Q: What does PET-OMat-S+D3(BJ) (machine-learned potential) give for GeSiC2 in P63mc, no. 186?
A: The unit cell volume is 88.67 Å³, the number of atoms in the cell is 8 and the volume per atom is 11.08 Å³.

Q: What does r2SCAN give for GdRuAl4Ge2 in R-3m?
A: The unit cell volume (hexagonal axes, 24 atoms) is 461.3 Å³ and the volume per atom is 19.22 Å³.